DFT results

Within r2SCAN with HSE06 band edges, the O_i defect in monoclinic Co3O6Y (#12) (remark: further charges may be stable) is found to have a (0/−) acceptor level above the valence band of 2.09 eV, a (0/−) acceptor level below the conduction band of 2.08 eV, a (−/2−) double acceptor level above the valence band of 2.69 eV and a (−/2−) double acceptor level below the conduction band of 1.48 eV.

Within N12, rhombohedral Br2KTl (#166) is found to have a directionally averaged hole effective mass (harmonic mean) of 1.181 m0, a shear modulus (VRH average) of 7.27 GPa, an E_Hill of 18.82 GPa, an elastic tensor component C11 of 24.27 GPa and an elastic tensor component C12 of 9.27 GPa.

B2PSb (R3m) (+1.5% biaxial strain in the (0001) plane) was studied in PBEsol+D3(BJ), where its theoretical lowest direct bandgap equals 1.345 eV.

orthorhombic Ac2Ba2S5 (#64) was studied in r2SCAN+rVV10, where its electron band mass equals 0.87 m0.

Within PET-MAD-S 1.6 (machine-learned potential), trigonal AsGaIn3N3 (#156) is found to have an elastic tensor component C44 of 33.63 GPa, a Poisson's ratio (Hill) of 0.353, a vL (polycrystal) of 4.903 km/s, a polycrystalline transverse sound velocity of 2.335 km/s and a Debye temperature from elastic wave velocities of 304.2 K.

Within HSE06, the Ta_Sc defect (15-fold site) in hexagonal Ni12P7Sc2 (#174) (1 in 4) is found to have a substitutional energy of 1.79 eV.

the interface between Pt(111) and fluorite-type CdF2(110) was studied in r2SCAN+rVV10 (remark: this method failed a lab check: a work of adhesion's change between two substrates), where its work of separation (WoS) equals 0.980 J m-2, its work of adhesion (lesser of the work of separation and twice the metal surface energy) equals 0.985 J m-2 and its contact angle equals 122 deg.

Within r2SCAN+U, monoclinic Cl8Na2Ti3 (#12) is found to have a Na a-axis RMS displacement at 298 K of 0.167 Å, a b-axis RMS displacement of Na at 298 K of 0.167 Å, a √⟨u_c²⟩ of Na at 298 K of 0.156 Å, a Ti a-axis RMS displacement at 298 K of 0.122 Å, a b-axis RMS displacement of Ti at 298 K of 0.123 Å and a √⟨u_c²⟩ of Ti at 298 K of 0.126 Å.

monoclinic AlCs3P2 (#14) was studied in r2SCAN+rVV10, where its valence-band separation Ev1 − Ev2 equals 0.00 eV.

The neutral Hg_As defect in rhombohedral As2Cs2HgK2 (#166) (28-atom cell) was studied in HSE06, where its theoretical widest DOS gap near the Fermi level EF equals 0.382 eV, its net spin magnetic moment per cell equals 1 μB and its largest local spin magnetic moment μ_spin equals 0.064 μB.

Within r2SCAN, the (010) surface of orthorhombic AlLiN4W2 (#58) (remark: may be polar) is found to have a γ_surf of 3.63 J m-2.

Within r2SCAN+rVV10, rhombohedral AsSbSnZn (#160) is found to have a Pugh's ductility index (B/G) of 1.85, a longitudinal sound velocity vL of 3.97 km/s, a transverse elastic wave velocity vt of 2.23 km/s, a Debye velocity of 2.48 km/s, a ΘD of 243 K and a κL,min of 0.51 W/mK.

Within r2SCAN, tetragonal Cu3NbPd12 (#123) is found to have a real part of the dielectric constant at a wavelength of 633 nm of -13 and an imaginary relative permittivity (2nk) at 633 nm of 22.

The (111) surface of TmIr2 (Fd-3m) (ending in half a plane of Ir over Tm) was studied in r2SCAN, where its vacuum work function equals 3.14 eV.

Within r2SCAN, rhombohedral magnesium sulphide (#160) (at 300 K) is found to have a 3rd-order/2nd-order force ratio in percent for thermal displacements with classical statistics of 21, a 4ph percentage of the scattering rate of heat-carrying modes of 12 and a Wigner coherence term as a percentage of total κL of 1.

Within r2SCAN, tetragonal Ag2GaZn (#123) is found to have a real part of the dielectric constant at a wavelength of 633 nm of -21 and an imaginary relative permittivity (2nk) at 633 nm of 22.

Within r2SCAN, CsGd(SO4)2 (P-3) is found to have a ⟨V_Bader⟩(Cs) of 37.0 Å³, a ⟨V_Bader⟩(Gd) of 14.9 Å³, a ⟨V_Bader⟩(S) of 3.5 Å³ and a ⟨V_Bader⟩(O) of 17.9 Å³.

The (110) surface of tetragonal Mo5W4 (#139) (6.7 Å film) was studied in HSE06, where its vacuum work function equals 4.81 eV.

Mg2InPN4 (Pmn21) (at 300 K) was studied in r2SCAN, where its frequency at which the normalised accumulated lattice thermal conductivity reaches 50% equals 60 cm⁻¹ and its frequency at which the normalised accumulated lattice thermal conductivity reaches 90% equals 200 cm⁻¹.

Within r2SCAN, Nb3Mn3C (I41md) is found to have a heat of formation of -0.27 eV atom⁻¹.

N on O's site in RbTiO(PO4) (Pna21) (site 4a at 0.11 0.81 0.53, in the growth that favours it most) was studied in r2SCAN with HSE06 band edges, where its ΔHf (EF = E_VBM + Eg/2) equals 2.25 eV.

Electrons in nordenskiöldine (B2CaO6Sn) was studied in r2SCAN + spin-orbit coupling, where its absolute Seebeck coefficient S(T = 900 K) at doping level N = 1e+18 cm⁻³ equals -608 uV/K, its absolute Seebeck coefficient S(T = 900 K) at doping level N = 1e+19 cm⁻³ equals -410 uV/K, its absolute Seebeck coefficient S(T = 900 K) at doping level N = 1e+20 cm⁻³ equals -222 uV/K and its absolute Seebeck coefficient S(T = 900 K) at doping level N = 1e+21 cm⁻³ equals -82 uV/K.

Within r2SCAN, the (001) surface of orthorhombic Au3In (#59) (terminated by 2 Au, with AuIn beneath) is found to have a vacuum work function of 4.90 eV.

Within r2SCAN, orthorhombic CoLa2RhSi4 (#38) is found to have a plasma frequency of 2.80 eV, an rms Fermi velocity ⟨v_F²⟩^(1/2) of 3.32 ×10⁵ m/s, an interconnect figure of merit ρλ of 23.7 ×10⁻¹⁶ Ω m², a ħω_p,min of 2.40 eV, a highest plasma frequency ωp in any direction of 3.03 eV and a ρλ product along the best axis of 21.6 ×10⁻¹⁶ Ω m².

Ta3Si (P42/n) was studied in r2SCAN, where its Ep,mid/Ep,max of the three principal plasma energies equals 0.89, its solar absorptance αs (flat surface) equals 42 %, its T_vis (daylight, 10 nm thick film) equals 19.8 %, its plasmonic quality factor −ε1/ε2 at 555 nm equals 0.00, its reflectance (555 nm) equals 54 % and its reflectivity difference ΔR between polarisations at λ = 555 nm equals 1 points.

Within r2SCAN, Ta3SnO8 (P2) (on the lattice of V3SnO8) is found to have an average distance from each atom to its closest neighbor of 1.952 Å and an avg. NN distance at the Ta site (6 neighbors) of 2.010 Å.

monoclinic Mn3NiSc2 (#12) was studied in r2SCAN, where its bulk modulus equals 75 GPa.

rhombohedral Ba3MoO6 (#148) (at 300 K) was studied in r2SCAN, where its phonon thermal conductivity along the a axis equals 2.8 W/mK, its b-direction phonon thermal conductivity kph equals 2.8 W/mK and its c-axis phonon thermal conductivity kph equals 2.4 W/mK.

orthorhombic As2Ca5Sb2 (#64) was studied in r2SCAN+rVV10, where its ⟨V_Bader⟩(Ca) equals 15.0 Å³, its ⟨V_Bader⟩(Sb) equals 43.0 Å³ and its ⟨V_Bader⟩(As) equals 43.0 Å³.

Li on Mg's site in Mg(NH3)2Cl2 (C2/m) was studied in r2SCAN+rVV10 with HSE06 band edges (remark: The perfect crystal gains by a distortion that a defect or a carrier set off in another calculation, so it is probably unstable at 0 K, and these numbers are for the undistorted form), where its (0/−) acceptor level above the valence band equals 1.09 eV and its (0/−) acceptor level below the conduction band equals 5.28 eV.

tetragonal AsCCl (#107) (at 1.5 GPa) was studied in PBEsol+D3(BJ), where its elastic tensor component C44 equals -5.46 GPa.

Within HSE06, the Si_Ga-V_Ga complex in zincblende gallium(III) phosphide (#216) (remark: Si_Ga–v_Ga can rearrange into a lower defect) is found to have a μ_spin(q = -1) of 1 μB and a μ_spin(q = -2) of 0 μB.